Computed values

Calculations on C15 HfCo2 with B3LYP yield a conventional cell volume (24 atoms) of 363.1 Å³.
With PET-OMat-S (machine-learned potential), we obtain for monoclinic Ag2CdSiS2Se2 (C2) a conventional cell volume (Z = 2) of 392.2 Å³.
Calculations on tetragonal SrZnBi2 (I4/mmm) with r²SCAN+rVV10 yield a conventional cell volume of 468.2 Å³, a number of atoms in the cell of 16 and a volume per atom of 29.26 Å³.
With r²SCAN+SOC, we obtain for monoclinic AgCuBi (C2/m) a conventional cell volume of 261.5 Å³, a number of atoms in the cell of 12 and a volume per atom of 21.79 Å³.